compound	symmetry	system	method	remark	result
strontium bismuth oxide Sr₂Bi₂O₅	Pnma, No. 62	p-type transport	HSE06 with spin–orbit coupling	-	Seebeck coefficient at 900 K and a carrier concentration of 1e+18 cm⁻³ 751 μV/K; Seebeck coefficient at 900 K and a carrier concentration of 1e+19 cm⁻³ 553 μV/K; Seebeck coefficient at 900 K and a carrier concentration of 1e+20 cm⁻³ 355 μV/K; Seebeck coefficient at 900 K and a carrier concentration of 1e+21 cm⁻³ 167 μV/K
HgZnSeS	R3m, No. 160	conduction electrons	r2SCAN with spin–orbit coupling	The undoped crystal's own electrons and holes change the coefficient by 10 μV/K or more up to 10¹⁸ per cm³ at 900 K, and the second set's often at heavier doping and lower temperature too. Those values hang on the gap, and on giving electrons and holes the same relaxation time. r2SCAN usually makes a gap too narrow. HSE06 gives these bands a gap of 1.18 eV	Seebeck coefficient at 900 K and a carrier concentration of 1e+18 cm⁻³ -285 μV/K; Seebeck coefficient at 900 K and a carrier concentration of 1e+19 cm⁻³ -157 μV/K
cadmium zinc oxide Cd₃ZnO₄	Cmmm, No. 65	p-type transport	HSE06 with spin–orbit coupling	-	Seebeck coefficient at 900 K and a carrier concentration of 1e+18 cm⁻³ 536 μV/K; Seebeck coefficient at 900 K and a carrier concentration of 1e+19 cm⁻³ 597 μV/K; Seebeck coefficient at 900 K and a carrier concentration of 1e+20 cm⁻³ 404 μV/K; Seebeck coefficient at 900 K and a carrier concentration of 1e+21 cm⁻³ 216 μV/K
Cu₂ZrSe₂S	C2/m, No. 12	p-type transport	r2SCAN with spin–orbit coupling	The undoped crystal's own electrons and holes change the coefficient by 10 μV/K or more up to 10¹⁸ per cm³ at 600 K and up to 10¹⁹ at 900 K, and the second set's often at heavier doping and lower temperature too. Those values hang on the gap, and on giving electrons and holes the same relaxation time. r2SCAN usually makes a gap too narrow	Seebeck coefficient at 900 K and a carrier concentration of 1e+19 cm⁻³ 336 μV/K; Seebeck coefficient at 900 K and a carrier concentration of 1e+20 cm⁻³ 320 μV/K; Seebeck coefficient at 900 K and a carrier concentration of 1e+21 cm⁻³ 155 μV/K
C₁₀H₈CdCl₂N₂	Pban, No. 50	conduction electrons	r2SCAN with spin–orbit coupling	The electrons are so heavy that they may hop rather than move in bands, which the calculation assumes	Seebeck coefficient at 900 K and a carrier concentration of 1e+18 cm⁻³ -755 μV/K; Seebeck coefficient at 900 K and a carrier concentration of 1e+19 cm⁻³ -557 μV/K; Seebeck coefficient at 900 K and a carrier concentration of 1e+20 cm⁻³ -358 μV/K; Seebeck coefficient at 900 K and a carrier concentration of 1e+21 cm⁻³ -151 μV/K
iron tantalum sulfide FeTa₂S₆	Cm, No. 8	conduction electrons	r2SCAN with spin–orbit coupling	The undoped crystal's own electrons and holes change the coefficient by 10 μV/K or more up to 10¹⁸ per cm³ at 900 K, and the second set's often at heavier doping and lower temperature too. Those values hang on the gap, and on giving electrons and holes the same relaxation time. r2SCAN usually makes a gap too narrow	Seebeck coefficient at 900 K and a carrier concentration of 1e+18 cm⁻³ -572 μV/K; Seebeck coefficient at 900 K and a carrier concentration of 1e+19 cm⁻³ -660 μV/K; Seebeck coefficient at 900 K and a carrier concentration of 1e+20 cm⁻³ -466 μV/K; Seebeck coefficient at 900 K and a carrier concentration of 1e+21 cm⁻³ -270 μV/K
Y2GeO5	P21/c	holes	r2SCAN with spin–orbit coupling	-	Seebeck coefficient at 900 K and a carrier concentration of 1e+18 cm⁻³ 789 μV/K; Seebeck coefficient at 900 K and a carrier concentration of 1e+19 cm⁻³ 591 μV/K; Seebeck coefficient at 900 K and a carrier concentration of 1e+20 cm⁻³ 392 μV/K; Seebeck coefficient at 900 K and a carrier concentration of 1e+21 cm⁻³ 192 μV/K
weberite-type La₃NbO₇	Pnma, No. 62	conduction electrons	r2SCAN with spin–orbit coupling	-	Seebeck coefficient at 900 K and a carrier concentration of 1e+18 cm⁻³ -762 μV/K; Seebeck coefficient at 900 K and a carrier concentration of 1e+19 cm⁻³ -564 μV/K; Seebeck coefficient at 900 K and a carrier concentration of 1e+20 cm⁻³ -366 μV/K; Seebeck coefficient at 900 K and a carrier concentration of 1e+21 cm⁻³ -172 μV/K
SrCaTeSe	R3m, No. 160	conduction electrons	r2SCAN with spin–orbit coupling	-	Seebeck coefficient at 900 K and a carrier concentration of 1e+18 cm⁻³ -633 μV/K; Seebeck coefficient at 900 K and a carrier concentration of 1e+19 cm⁻³ -436 μV/K; Seebeck coefficient at 900 K and a carrier concentration of 1e+20 cm⁻³ -243 μV/K; Seebeck coefficient at 900 K and a carrier concentration of 1e+21 cm⁻³ -87 μV/K
rubidium samarium sulfide RbSmS₂	R3̄m, No. 166	conduction electrons	r2SCAN with spin–orbit coupling	-	Seebeck coefficient at 900 K and a carrier concentration of 1e+18 cm⁻³ -679 μV/K; Seebeck coefficient at 900 K and a carrier concentration of 1e+19 cm⁻³ -481 μV/K; Seebeck coefficient at 900 K and a carrier concentration of 1e+20 cm⁻³ -286 μV/K; Seebeck coefficient at 900 K and a carrier concentration of 1e+21 cm⁻³ -117 μV/K
SnBS₃	P2₁/c, No. 14	conduction electrons	r2SCAN with spin–orbit coupling	-	Seebeck coefficient at 900 K and a carrier concentration of 1e+18 cm⁻³ -675 μV/K; Seebeck coefficient at 900 K and a carrier concentration of 1e+19 cm⁻³ -477 μV/K; Seebeck coefficient at 900 K and a carrier concentration of 1e+20 cm⁻³ -283 μV/K; Seebeck coefficient at 900 K and a carrier concentration of 1e+21 cm⁻³ -106 μV/K
Mg3ZnO4	R-3m	holes	HSE06 with spin–orbit coupling	-	Seebeck coefficient at 900 K and a carrier concentration of 1e+18 cm⁻³ 841 μV/K; Seebeck coefficient at 900 K and a carrier concentration of 1e+19 cm⁻³ 643 μV/K; Seebeck coefficient at 900 K and a carrier concentration of 1e+20 cm⁻³ 445 μV/K; Seebeck coefficient at 900 K and a carrier concentration of 1e+21 cm⁻³ 254 μV/K
rhodium uranium oxide Rh₂UO₆	P4₂/mnm, No. 136	p-type transport	r2SCAN with spin–orbit coupling	The undoped crystal's own electrons and holes change the coefficient by 10 μV/K or more up to 10¹⁹ per cm³ at 600 K and up to 10²⁰ at 900 K, and the second set's often at heavier doping and lower temperature too. Those values hang on the gap, and on giving electrons and holes the same relaxation time. r2SCAN usually makes a gap too narrow. HSE06 gives these bands a gap of 1.96 eV	Seebeck coefficient at 900 K and a carrier concentration of 1e+18 cm⁻³ 337 μV/K; Seebeck coefficient at 900 K and a carrier concentration of 1e+19 cm⁻³ 337 μV/K; Seebeck coefficient at 900 K and a carrier concentration of 1e+20 cm⁻³ 331 μV/K; Seebeck coefficient at 900 K and a carrier concentration of 1e+21 cm⁻³ 219 μV/K
BiSbTe₃	P2/m, No. 10	p-type transport	HSE06 with spin–orbit coupling	-	Seebeck coefficient at 900 K and a carrier concentration of 1e+19 cm⁻³ 57 μV/K; Seebeck coefficient at 900 K and a carrier concentration of 1e+20 cm⁻³ 175 μV/K; Seebeck coefficient at 900 K and a carrier concentration of 1e+21 cm⁻³ 82 μV/K
β-Ag₂HgI₄	-	conduction electrons	r2SCAN with spin–orbit coupling	-	Seebeck coefficient at 900 K and a carrier concentration of 1e+18 cm⁻³ -501 μV/K; Seebeck coefficient at 900 K and a carrier concentration of 1e+19 cm⁻³ -309 μV/K; Seebeck coefficient at 900 K and a carrier concentration of 1e+20 cm⁻³ -158 μV/K; Seebeck coefficient at 900 K and a carrier concentration of 1e+21 cm⁻³ -70 μV/K
AgIn₅Se₄S₄	P4̄2m, No. 111	conduction electrons	HSE06 with spin–orbit coupling	-	Seebeck coefficient at 900 K and a carrier concentration of 1e+18 cm⁻³ -422 μV/K; Seebeck coefficient at 900 K and a carrier concentration of 1e+19 cm⁻³ -232 μV/K; Seebeck coefficient at 900 K and a carrier concentration of 1e+20 cm⁻³ -87 μV/K